DFT results

According to r²SCAN+rVV10, Rb2AgVS4 in Fddd has a CV at 50 K of 77.6 J/(mol K), a CV at 100 K of 125.6 J/(mol K), a CV at 200 K of 166.4 J/(mol K), a CV at 298 K of 182.4 J/(mol K), a CV at 600 K of 194.4 J/(mol K) and a CV at 1000 K of 197.6 J/(mol K).